KTlFe2Br8 in P-1 / r2SCAN+U+rVV10 / energy offset ΔE to the next same-spin valence band 0.00 eV
ScZr3 in Pm-3m, gap: HSE06, wavelength: 248, period: 100, width: 30, height: 150 / Meep, on PBEsol / ER of the wire-grid polarizer (WGP) at 248 nm 20.8 dB / wire grid polarizer transmission (248 nm) 52 %
Al3PAsSb in P3m1 / PET-OMat-S (machine-learned potential) / lowest zone-centre optic mode frequency (negative when imaginary) 52.82 cm^-1 / direction-averaged lattice contribution to the thermal conductivity at 300 K 24.54 W/(m K) / in-plane (⊥ c) lattice thermal conductivity at 300 K 28.54 W/(m K) / κph ∥ c at 300 K 16.54 W/(m K) / κl,avg (300 K, no isotope scattering) 24.83 W/(m K)
ZrNb2Co9 in R-3m / r2SCAN / saturation magnetization 1.03 T / spin polarization at EF -41 %